Crystal  Symmetry  Case  Functional  Result
strontium calcium copper phosphide SrCaCu₂P₂  P-3m1  (11-20) slab, 8.0 Å film  HISS  calculated bandgap energy 1.60 eV
Zn₂SiTe₄  I-42m  -  HSE06+SOC  S_undoped(900 K) 5 μV K⁻¹
lanthanum silver platinum oxide La₂AgPtO₆  C2/m  -  r²SCAN  number of 5d electrons per platinum atom in filled states 7.6; Pt 5d-band center vs. VBM (occupied states) -3.78 eV; number of 2p electrons per oxygen atom in filled states 4.8; O 2p-band center vs. VBM (occupied states) -3.10 eV
ordered Mg₀.₅Cd₀.₅Se  P-4m2  vanadium atom occupying a magnesium lattice site  r2SCAN+rVV10 with HSE06 band edges  zero-phonon line energy E_ZPL for capture of a hole by the defect with charge 0 1.73 eV; reorganization energy for hole capture by the q = 0 defect 0.44 eV; average vibrational quantum for hole capture by a center of charge 0 22 meV; lower-bound Huang-Rhys factor for capture of a hole by the defect with charge 0 19.6; classical barrier for nonradiative hole capture in charge state 0 0.95 eV; peak emission energy Eem for hole capture at charge 0 (if radiative) 1.29 eV
strontium cerium copper selenide Sr₂CeCu₂Se₅  C2/m  -  r²SCAN  Cu quadrupolar coupling magnitude 7.13 MHz; highest-frequency Cu NQR line 3.60 MHz
Ba₅P₂OS  Cmc2₁  -  r2SCAN and r2SCAN+rVV10  electronic part of the relative permittivity (εel) 6.64; ionic contribution to the dielectric constant 16.4; refractive index 2.58; Δn 0.080; electronic zero-frequency reflectivity R(0) 0.194; electronic contribution to the polarizability 43.8 Å³ per formula unit
FePt₂Cu intermetallic  I4/mmm  -  r²SCAN  Re εr at 633 nm wavelength -1.6; Im(ε) at 633 nm 35
MgPd₆Au₂ intermetallic  C2/m  -  r²SCAN  (ρλ)_max (worst transport axis) 18.8 ×10⁻¹⁶ Ω m²